Simulation summary

At the DFT (r2SCAN) level, Mn2FeGe3 (space group No. 65) shows a bulk modulus B of 128 GPa.
At the DFT (r2SCAN) level, SmPtSn (space group No. 62) shows a bulk modulus B of 114 GPa.
At the DFT (PBEsol) level, HfTaNbC2 (space group No. 44) shows a bulk modulus B of 225 GPa.
According to SevenNet-0 (machine-learned potential), Pd5In2Cu (space group No. 139) has a bulk modulus B of 138 GPa.
At the DFT (r2SCAN) level, TaRhPt2 (space group No. 38) shows a bulk modulus B of 288 GPa.
According to DFT (r2SCAN), InAlN2 (space group No. 33) has a bulk modulus B of 174 GPa.
At the DFT (r2SCAN) level, Ba2ZnGa7 (space group No. 115) shows a bulk modulus B of 54 GPa.
According to DFT (r2SCAN), SrZn2N2 (space group No. 164) has a bulk modulus B of 122 GPa.
At the DFT (PBEsol) level, InSbV2O8 (space group No. 3) shows a bulk modulus B of 12 GPa.
At the DFT (PBEsol) level, Be2PN3 (space group No. 36) shows a bulk modulus B of 226 GPa.
At the PET-OMAD-S+D3(BJ) (machine-learned potential) level, K2Li2HfS4 (space group No. 12) (lattice fixed to that of K2Li2HfSe4) shows a bulk modulus B of 22 GPa.
According to DFT (r2SCAN), Na2MgGeTe4 (space group No. 82) has a bulk modulus B of 19 GPa.
At the DFT (r2SCAN) level, D022-MgAl3 shows a bulk modulus B of 75 GPa.
At the r2SCAN+U level, Ba7Fe(BO3)6 (space group No. 148) shows a bulk modulus B of 66 GPa.
At the DFT (r2SCAN) level, BiSc2WO8 (space group No. 65) shows a bulk modulus B of 175 GPa.
According to r2SCAN+rVV10, Y2ZrS5 (space group No. 62) has a bulk modulus B of 93 GPa.